Simulation summary

orthorhombic Ba₂Ni₂Ag intermetallic (Immm) | r²SCAN | reflectance at a wavelength of 450 nm: 52 % | reflectance at a wavelength of 550 nm: 50 % | reflectance at a wavelength of 633 nm: 49 % | reflectance at a wavelength of 650 nm: 49 %
tetragonal Sc₃MgCu₂ intermetallic (P4/mmm) | r²SCAN | reflectance at a wavelength of 450 nm: 39 % | reflectance at a wavelength of 550 nm: 55 % | reflectance at a wavelength of 633 nm: 57 % | reflectance at a wavelength of 650 nm: 57 %
orthorhombic Sc₃Zn₂Si₃ (scandium zinc silicide) (Cmcm) | r²SCAN | reflectance at a wavelength of 450 nm: 49 % | reflectance at a wavelength of 550 nm: 52 % | reflectance at a wavelength of 633 nm: 48 % | reflectance at a wavelength of 650 nm: 47 %
orthorhombic PtCuAl intermetallic (Fdd2) | r²SCAN | reflectance at a wavelength of 450 nm: 50 % | reflectance at a wavelength of 550 nm: 52 % | reflectance at a wavelength of 633 nm: 57 % | reflectance at a wavelength of 650 nm: 58 %
tetragonal BaPd₂Sb₂ (barium palladium antimonide) (I4/mmm) | r2SCAN+rVV10 | reflectance at a wavelength of 450 nm: 38 % | reflectance at a wavelength of 550 nm: 42 % | reflectance at a wavelength of 633 nm: 44 % | reflectance at a wavelength of 650 nm: 45 %
hexagonal Ca₃Pd₂Ga₃Ge (calcium palladium gallium germanide) (P-62m) | r²SCAN | reflectance at a wavelength of 450 nm: 60 % | reflectance at a wavelength of 550 nm: 53 % | reflectance at a wavelength of 633 nm: 55 % | reflectance at a wavelength of 650 nm: 56 %
CaMg4Ag2 (P42/mnm) | r²SCAN | reflectance at a wavelength of 450 nm: 79 % | reflectance at a wavelength of 550 nm: 79 % | reflectance at a wavelength of 633 nm: 78 % | reflectance at a wavelength of 650 nm: 78 %
orthorhombic Ru₂AlP (ruthenium aluminum phosphide) (Cmcm) | r²SCAN | reflectance at a wavelength of 450 nm: 40 % | reflectance at a wavelength of 550 nm: 47 % | reflectance at a wavelength of 633 nm: 50 % | reflectance at a wavelength of 650 nm: 50 %